Calculated properties

compound  space group  method  cell volume [Å³]  number of atoms in the cell  volume per atom [Å³]
Lu₈Si₅C  I4̄  HSE12  604.1  28  21.57